Computed values

Q: What does r²SCAN+rVV10 give for ZrSe3(001) covered by Zr2Se(100)?
A: The shortest film–substrate distance is 2.60 angstrom and the interface dipole potential is -0.953 eV.